Task: estimate the DFT (r2SCAN) result for GaMnNd3S7 in P6_3, hexagonal (300 K).
Answer: single-grain lattice thermal conductivity κl (a axis, 100 nm grain) 1.0 W/(m·K), intragranular κ_lat along the b axis (grain size 100 nm) 1.0 W/(m·K) and κL ∥ c (within one 100 nm grain) 1.7 W/(m·K)

Task: estimate the DFT (r2SCAN) result for CeAgGe in P63mc (at 300 K).
Answer: single-grain lattice thermal conductivity κl (a axis, 100 nm grain) 2.0 W/(m·K), intragranular κ_lat along the b axis (grain size 100 nm) 2.0 W/(m·K) and κL ∥ c (within one 100 nm grain) 1.9 W/(m·K)

Task: estimate the r2SCAN+U result for Mg5O6V in C2/m, monoclinic (600 K).
Answer: single-grain lattice thermal conductivity κl (a axis, 100 nm grain) 10 W/(m·K), intragranular κ_lat along the b axis (grain size 100 nm) 8.9 W/(m·K) and κL ∥ c (within one 100 nm grain) 9.9 W/(m·K)

Q: What does DFT (r2SCAN) give for Hf5Si4 in P4_12_12, tetragonal (600 K) (remark: metallic, and in good metals electrons carry most of the heat; the lattice part leaves out scattering by electrons, so may be too high)?
A: The single-grain lattice thermal conductivity κl (a axis, 100 nm grain) is 2.8 W/(m·K), the intragranular κ_lat along the b axis (grain size 100 nm) is 2.8 W/(m·K) and the κL ∥ c (within one 100 nm grain) is 2.4 W/(m·K).

Q: What does DFT (r2SCAN) give for Mn2S4Ti in Imma, orthorhombic (300 K) (remark: metallic, and in good metals electrons carry most of the heat; the lattice part leaves out scattering by electrons, so may be too high)?
A: The single-grain lattice thermal conductivity κl (a axis, 100 nm grain) is 2.2 W/(m·K), the intragranular κ_lat along the b axis (grain size 100 nm) is 1.8 W/(m·K) and the κL ∥ c (within one 100 nm grain) is 1.8 W/(m·K).

Task: estimate the DFT (r2SCAN) result for LaB3O6 in C2/c (at 300 K).
Answer: single-grain lattice thermal conductivity κl (a axis, 100 nm grain) 5.7 W/(m·K), intragranular κ_lat along the b axis (grain size 100 nm) 2.7 W/(m·K) and κL ∥ c (within one 100 nm grain) 2.7 W/(m·K)

Task: estimate the r2SCAN+rVV10 result for In2S5 in Cc, monoclinic (300 K).
Answer: single-grain lattice thermal conductivity κl (a axis, 100 nm grain) 0.98 W/(m·K), intragranular κ_lat along the b axis (grain size 100 nm) 0.42 W/(m·K) and κL ∥ c (within one 100 nm grain) 0.66 W/(m·K)

Q: What does DFT (r2SCAN) give for double perovskite InO6OsSr2 (300 K)?
A: The single-grain lattice thermal conductivity κl (a axis, 100 nm grain) is 3.0 W/(m·K), the intragranular κ_lat along the b axis (grain size 100 nm) is 2.9 W/(m·K) and the κL ∥ c (within one 100 nm grain) is 3.1 W/(m·K).

Task: estimate the DFT (r2SCAN) result for PbFCl-type ClFSr (600 K).
Answer: single-grain lattice thermal conductivity κl (a axis, 100 nm grain) 1.7 W/(m·K), intragranular κ_lat along the b axis (grain size 100 nm) 1.7 W/(m·K) and κL ∥ c (within one 100 nm grain) 0.98 W/(m·K)

Task: estimate the DFT (r2SCAN) result for CdMgS4Zn2 in I-42m, tetragonal (300 K).
Answer: single-grain lattice thermal conductivity κl (a axis, 100 nm grain) 4.5 W/(m·K), intragranular κ_lat along the b axis (grain size 100 nm) 4.5 W/(m·K) and κL ∥ c (within one 100 nm grain) 3.6 W/(m·K)

Q: What does r2SCAN+U give for schafarzikite-type NiO4Sb2 (600 K)?
A: The single-grain lattice thermal conductivity κl (a axis, 100 nm grain) is 1.3 W/(m·K), the intragranular κ_lat along the b axis (grain size 100 nm) is 1.3 W/(m·K) and the κL ∥ c (within one 100 nm grain) is 1.7 W/(m·K).

Q: What does DFT (r2SCAN) give for GdLi3P2 in P-3m1, trigonal (300 K)?
A: The single-grain lattice thermal conductivity κl (a axis, 100 nm grain) is 3.2 W/(m·K), the intragranular κ_lat along the b axis (grain size 100 nm) is 3.2 W/(m·K) and the κL ∥ c (within one 100 nm grain) is 2.1 W/(m·K).

Task: estimate the DFT (r2SCAN) result for Ca2O5Te in C2/c, monoclinic (600 K).
Answer: single-grain lattice thermal conductivity κl (a axis, 100 nm grain) 2.2 W/(m·K), intragranular κ_lat along the b axis (grain size 100 nm) 2.1 W/(m·K) and κL ∥ c (within one 100 nm grain) 3.0 W/(m·K)

Q: What does DFT (r2SCAN) give for O3PbTi in P2_1/m, monoclinic (300 K)?
A: The single-grain lattice thermal conductivity κl (a axis, 100 nm grain) is 1.8 W/(m·K), the intragranular κ_lat along the b axis (grain size 100 nm) is 3.3 W/(m·K) and the κL ∥ c (within one 100 nm grain) is 1.2 W/(m·K).

Task: estimate the r2SCAN+U result for Ag2CuFeO4 in P2/m (at 300 K).
Answer: single-grain lattice thermal conductivity κl (a axis, 100 nm grain) 12 W/(m·K), intragranular κ_lat along the b axis (grain size 100 nm) 13 W/(m·K) and κL ∥ c (within one 100 nm grain) 14 W/(m·K)

Task: estimate the r2SCAN+rVV10 result for GeO in Pca21 (at 600 K).
Answer: single-grain lattice thermal conductivity κl (a axis, 100 nm grain) 3.7 W/(m·K), intragranular κ_lat along the b axis (grain size 100 nm) 1.1 W/(m·K) and κL ∥ c (within one 100 nm grain) 7.0 W/(m·K)